Computed values

crystal	symmetry	case	theory	calculated band gap E$_{g}$ [eV]
NaLiPbGeBr$_{3}$Cl$_{3}$	R3, No. 146	periodic 2/2 multilayer	r2SCAN0	5.12